Calculated properties

r²SCAN predicts that orthorhombic Sr4Ag in Fmmm has a unit cell volume (20 atoms) of 895.0 Å³. revTPSS predicts that hexagonal Sr2AuSi3 in P6/mmm has a unit cell volume (12 atoms) of 278.3 Å³. SevenNet-l3i5 (machine-learned potential) gives rhombohedral RbYS2 in R-3m a unit cell volume (hexagonal axes, 12 atoms) of 333.3 Å³. r²SCAN predicts that orthorhombic ScZr6Co2 in Immm has a unit cell volume of 732.2 Å³, a number of formula units Z of 4 and a volume per atom of 20.34 Å³. vdW-DF3-opt1 predicts that In4Te2SeS in R3m has a unit cell volume (hexagonal axes, 24 atoms) of 746.8 Å³ and a volume per atom of 31.12 Å³. r²SCAN predicts that orthorhombic Li2AgRuF8 in Cmmm has a unit cell volume of 290.6 Å³, a number of atoms in the cell of 24 and a volume per atom of 12.11 Å³. r²SCAN predicts that cubic VCoIrGa in F-43m has a unit cell volume (Z = 4) of 208.6 Å³ and a volume per atom of 13.04 Å³. WC predicts that tetragonal ReAlSn in I4mm has a unit cell volume of 97.97 Å³ and a number of atoms in the cell of 6. r²SCAN gives monoclinic CdGePAs in C2 a unit cell volume of 381.3 Å³ and a number of atoms in the cell of 16. PBEsol gives orthorhombic Co3Pd in Imm2 a unit cell volume of 92.47 Å³ and a number of atoms in the cell of 8. r2SCAN+rVV10 predicts that monoclinic Fe2PdS4 in Cm has a unit cell volume of 227.4 Å³ and a number of formula units Z of 2. r²SCAN gives cubic Ni2TiIn in Fm-3m a unit cell volume of 223.2 Å³ and a number of formula units Z of 4. r2SCAN+rVV10 gives tetragonal RaTe3O8 in P4_2/m a unit cell volume (24 atoms) of 340.3 Å³ and a volume per atom of 14.18 Å³. r²SCAN predicts that tetragonal TaWGeSi3 in P4mm has a unit cell volume of 86.06 Å³ and a number of atoms in the cell of 6. PET-OMat-S (machine-learned potential) gives Be3ZnSSe3 in R3m a unit cell volume (hexagonal axes, 24 atoms) of 433.7 Å³. PET-MAD-S 1.6 (machine-learned potential) gives trigonal FrKAg2Te2 in P-3m1 a unit cell volume (6 atoms) of 213.9 Å³. r²SCAN predicts that monoclinic BaAuH2 in P2_1/c has a unit cell volume (Z = 4) of 297.0 Å³. PBE predicts that orthorhombic YFeB2 in Pnma has a unit cell volume (16 atoms) of 185.1 Å³. MACE-MPA-0 (machine-learned potential) gives monoclinic ZnTiP2O8 in C2/m a unit cell volume of 301.9 Å³, a number of atoms in the cell of 24 and a volume per atom of 12.58 Å³. r²SCAN predicts that tetragonal Sc4ZrRh5 in P4/mmm has a unit cell volume of 168.1 Å³, a number of atoms in the cell of 10 and a volume per atom of 16.81 Å³. r2SCAN+rVV10 predicts that monoclinic BaSbAs in Pm has a unit cell volume of 192.9 Å³ and a number of formula units Z of 2. PBE predicts that hcp elemental chromium has a unit cell volume of 23.83 Å³ and a number of atoms in the cell of 2. r²SCAN gives monoclinic BaPbS2 in Pm a unit cell volume (Z = 1) of 123.2 Å³. r2SCAN+rVV10 predicts that trigonal Mo4S2Se5Te in P3m1 has a unit cell volume of 246.8 Å³ and a number of formula units Z of 1. PBEsol predicts that tetragonal Mg4Cu4As3P in I4mm has a unit cell volume (24 atoms) of 381.2 Å³ and a volume per atom of 15.88 Å³. r²SCAN predicts that tetragonal ZrPd5Al4 in P4/mmm has a unit cell volume (10 atoms) of 149.6 Å³. r2SCAN+rVV10 predicts that trigonal LiPbSmCl6 in P-31c has a unit cell volume of 486.2 Å³ and a number of atoms in the cell of 18. PET-OMat-S (machine-learned potential) predicts that tetragonal Sc8Ru2ZnCu in I4/mmm has a unit cell volume of 483.7 Å³ and a number of formula units Z of 2. r²SCAN predicts that cubic PuRhH3 in Pm-3m has a unit cell volume of 51.20 Å³ and a number of atoms in the cell of 5. r2SCAN+rVV10 gives half-Heusler niobium iron antimonide a unit cell volume (12 atoms) of 206.3 Å³. PET-OMat-S (machine-learned potential) predicts that hcp technetium has a unit cell volume (2 atoms) of 28.79 Å³ and a volume per atom of 14.39 Å³. vdW-DF3-opt2 gives hexagonal ThAl2C2 in P6_3/mmc a unit cell volume (10 atoms) of 138.2 Å³ and a volume per atom of 13.82 Å³.